Computed values

Ca4P6N12S [#217]
functional: DFT (r2SCAN)
centre wavenumber of the strongest Raman band: 589 cm-1
integrated intensity of the strongest Raman line as a percentage of the total: 26
Raman efficiency (strongest line): 37 ×10⁻⁹ per cm per sr
Raman scattering efficiency dS/dΩ summed over all modes: 140 ×10⁻⁹ per cm per sr
average electronic permittivity εel: 3.78

YRu3Si2 [#191]
functional: DFT (r2SCAN)
centre wavenumber of the strongest Raman band: 302 cm-1

copper zinc silicon sulfide [#31]
functional: DFT (r2SCAN)
centre wavenumber of the strongest Raman band: 383 cm-1
integrated intensity of the strongest Raman line as a percentage of the total: 34
Raman efficiency (strongest line): 1300 ×10⁻⁹ per cm per sr
Raman scattering efficiency dS/dΩ summed over all modes: 3700 ×10⁻⁹ per cm per sr
average electronic permittivity εel: 6.69

sodium yttrium borohydride [#20]
functional: DFT (r2SCAN)
centre wavenumber of the strongest Raman band: 2317 cm-1
integrated intensity of the strongest Raman line as a percentage of the total: 10
Raman efficiency (strongest line): 63 ×10⁻⁹ per cm per sr
Raman scattering efficiency dS/dΩ summed over all modes: 640 ×10⁻⁹ per cm per sr
average electronic permittivity εel: 2.33

WOBr4 [I4]
functional: r2SCAN+rVV10 and r2SCAN
centre wavenumber of the strongest Raman band: 238 cm-1
integrated intensity of the strongest Raman line as a percentage of the total: 22
Raman efficiency (strongest line): 5800 ×10⁻⁹ per cm per sr
Raman scattering efficiency dS/dΩ summed over all modes: 26000 ×10⁻⁹ per cm per sr
average electronic permittivity εel: 6.06

RbSr(CO3)F [P-6m2]
functional: DFT (r2SCAN)
centre wavenumber of the strongest Raman band: 129 cm-1
integrated intensity of the strongest Raman line as a percentage of the total: 72
Raman efficiency (strongest line): 83 ×10⁻⁹ per cm per sr
Raman scattering efficiency dS/dΩ summed over all modes: 120 ×10⁻⁹ per cm per sr
average electronic permittivity εel: 2.31

HgCd3Te4 [#121]
functional: r2SCAN+rVV10 and r2SCAN
centre wavenumber of the strongest Raman band: 122 cm-1
integrated intensity of the strongest Raman line as a percentage of the total: 35
Raman efficiency (strongest line): 300 ×10⁻⁹ per cm per sr
Raman scattering efficiency dS/dΩ summed over all modes: 850 ×10⁻⁹ per cm per sr
average electronic permittivity εel: 8.69

KLiSi2O5 [#4]
functional: DFT (r2SCAN)
centre wavenumber of the strongest Raman band: 557 cm-1
integrated intensity of the strongest Raman line as a percentage of the total: 12
Raman efficiency (strongest line): 8.3 ×10⁻⁹ per cm per sr
Raman scattering efficiency dS/dΩ summed over all modes: 71 ×10⁻⁹ per cm per sr
average electronic permittivity εel: 2.40

Y3CuGeS7 [P63]
functional: DFT (r2SCAN)
centre wavenumber of the strongest Raman band: 369 cm-1
integrated intensity of the strongest Raman line as a percentage of the total: 46
Raman efficiency (strongest line): 1800 ×10⁻⁹ per cm per sr
Raman scattering efficiency dS/dΩ summed over all modes: 3900 ×10⁻⁹ per cm per sr
average electronic permittivity εel: 7.06

BiSbS3 [#62]
functional: r2SCAN+rVV10 and r2SCAN
centre wavenumber of the strongest Raman band: 261 cm-1
integrated intensity of the strongest Raman line as a percentage of the total: 36
Raman efficiency (strongest line): 21000 ×10⁻⁹ per cm per sr
Raman scattering efficiency dS/dΩ summed over all modes: 60000 ×10⁻⁹ per cm per sr
average electronic permittivity εel: 11.59

C15 TiCo2
functional: DFT (r2SCAN)
centre wavenumber of the strongest Raman band: 183 cm-1

Ge3Si [#115]
functional: DFT (r2SCAN)
centre wavenumber of the strongest Raman band: 396 cm-1
integrated intensity of the strongest Raman line as a percentage of the total: 34
Raman efficiency (strongest line): 9700 ×10⁻⁹ per cm per sr
Raman scattering efficiency dS/dΩ summed over all modes: 29000 ×10⁻⁹ per cm per sr
average electronic permittivity εel: 14.69

zinc(II) oxide [#186]
functional: DFT (r2SCAN)
centre wavenumber of the strongest Raman band: 404 cm-1
average electronic permittivity εel: 4.47
lab value: ZnO (wurtzite, P63mc): electronic permittivity = 3.75

scheelite lanthanum niobate
functional: DFT (r2SCAN)
centre wavenumber of the strongest Raman band: 807 cm-1
integrated intensity of the strongest Raman line as a percentage of the total: 24
Raman efficiency (strongest line): 300 ×10⁻⁹ per cm per sr
Raman scattering efficiency dS/dΩ summed over all modes: 1200 ×10⁻⁹ per cm per sr
average electronic permittivity εel: 4.33

beryllium hydroxide [#19]
functional: DFT (r2SCAN)
centre wavenumber of the strongest Raman band: 3489 cm-1
integrated intensity of the strongest Raman line as a percentage of the total: 53
Raman efficiency (strongest line): 110 ×10⁻⁹ per cm per sr
Raman scattering efficiency dS/dΩ summed over all modes: 210 ×10⁻⁹ per cm per sr
average electronic permittivity εel: 2.41

BaSe2S [#113]
functional: r2SCAN+rVV10 and r2SCAN
centre wavenumber of the strongest Raman band: 335 cm-1
integrated intensity of the strongest Raman line as a percentage of the total: 41
Raman efficiency (strongest line): 3100 ×10⁻⁹ per cm per sr
Raman scattering efficiency dS/dΩ summed over all modes: 7500 ×10⁻⁹ per cm per sr
average electronic permittivity εel: 6.42